Calculated properties

Within DFT (r2SCAN), V4C2N (space group #62) is found to have a ρ of 5.85 g cm⁻³, an energy relative to competing phases of 100 meV per atom, a cohesive energy of the solid of 6.28 eV per atom and a DOS at the Fermi level of 0.47 per eV per atom. ThFe2Si2 (space group #139) was studied in DFT (r2SCAN), where its ρ equals 8.08 g cm⁻³, its energy relative to competing phases equals -44 meV per atom, its cohesive energy of the solid equals 5.46 eV per atom and its DOS at the Fermi level equals 0.48 per eV per atom. NH4SiBr3 (space group #161) was studied in r2SCAN+D4, where its ρ equals 2.71 g cm⁻³ and its energy relative to competing phases equals 121 meV per atom. Within DFT (r2SCAN), Re2Zn (space group #194) is found to have a ρ of 16.70 g cm⁻³, a cohesive energy of the solid of 5.50 eV per atom and a DOS at the Fermi level of 0.46 per eV per atom. MgZrN2 (space group #187) was studied in r2SCAN+rVV10, where its ρ equals 4.55 g cm⁻³, its energy relative to competing phases equals 131 meV per atom and its cohesive energy of the solid equals 5.89 eV per atom. Cs5Co2F12 (space group #83) was studied in r2SCAN+U, where its ρ equals 4.42 g cm⁻³ and its energy relative to competing phases equals 3 meV per atom. Within DFT (r2SCAN), Na2TcO4 (space group #227) is found to have a ρ of 3.73 g cm⁻³, an energy relative to competing phases of -4 meV per atom, a cohesive energy of the solid of 4.61 eV per atom and a DOS at the Fermi level of 0.39 per eV per atom. TlErS2 (space group R-3m) was studied in r2SCAN+rVV10, where its ρ equals 7.19 g cm⁻³. In experiments on it, the density is 6.9 g/cm³ (alpha-NaFeO2 type). Within DFT-PBE, CsHIF7 (space group #2) is found to have a ρ of 3.52 g cm⁻³, an energy relative to competing phases of -15 meV per atom and a cohesive energy of the solid of 3.15 eV per atom. LiCoMnO4 (space group #74) was studied in PBE+U, where its ρ equals 4.55 g cm⁻³. PrSmO2Te (space group #129) was studied in DFT (r2SCAN), where its ρ equals 7.07 g cm⁻³ and its energy relative to competing phases equals 3 meV per atom. Li3Rh2 (space group #62) was studied in r2SCAN+rVV10, where its ρ equals 4.56 g cm⁻³, its cohesive energy of the solid equals 3.30 eV per atom and its DOS at the Fermi level equals 0.62 per eV per atom. NaNbO2F2 (space group P21/c) was studied in DFT (r2SCAN), where its ρ equals 3.88 g cm⁻³, its energy relative to competing phases equals -28 meV per atom and its cohesive energy of the solid equals 5.58 eV per atom. cobalt(II) tellurite (CoTeO3) (space group #62) was studied in r2SCAN+U, where its ρ equals 6.41 g cm⁻³. Within DFT-PBE, Li2MgAl (space group #225) is found to have a ρ of 1.57 g cm⁻³, an energy relative to competing phases of 35 meV per atom, a cohesive energy of the solid of 2.14 eV per atom and a DOS at the Fermi level of 0.32 per eV per atom. MgAl2Ge3 (space group #10) was studied in DFT-PBEsol, where its ρ equals 4.62 g cm⁻³ and its DOS at the Fermi level equals 0.40 per eV per atom. Within DFT (r2SCAN), ScIrS (space group #216) is found to have a ρ of 8.45 g cm⁻³, an energy relative to competing phases of 711 meV per atom, a cohesive energy of the solid of 5.52 eV per atom and a DOS at the Fermi level of 0.06 per eV per atom. HfTaB4 (space group #191) was studied in DFT (r2SCAN), where its ρ equals 11.78 g cm⁻³, its cohesive energy of the solid equals 7.40 eV per atom and its DOS at the Fermi level equals 0.20 per eV per atom. Within r2SCAN+U, Cs2MnPdCl6 (space group P4/mmm) is found to have a ρ of 4.05 g cm⁻³ and an energy relative to competing phases of 17 meV per atom. BaH2SeI2 (space group #62) was studied in DFT (r2SCAN), where its ρ equals 4.33 g cm⁻³, its energy relative to competing phases equals -2 meV per atom and its cohesive energy of the solid equals 3.01 eV per atom. Within r2SCAN+U+rVV10, MnBr2 (space group I-42d) is found to have a ρ of 3.86 g cm⁻³ and an energy relative to competing phases of 90 meV per atom. As measured, MnBr2 (P-3m1) has a density of 4.38 g/cm³ (given as specific gravity). MgCrSi2 (space group #123) was studied in DFT (r2SCAN), where its ρ equals 3.59 g cm⁻³, its cohesive energy of the solid equals 3.56 eV per atom and its DOS at the Fermi level equals 0.21 per eV per atom. Within r2SCAN+U, manganese tungsten oxide (MnWO4) (space group #109) is found to have a ρ of 7.17 g cm⁻³. In the lab, MnWO4 (P2/c) shows a density of 7.2 g/cm³. Ti3Ru4As (space group #123) was studied in DFT (r2SCAN), where its ρ equals 9.15 g cm⁻³, its cohesive energy of the solid equals 5.94 eV per atom and its DOS at the Fermi level equals 0.59 per eV per atom.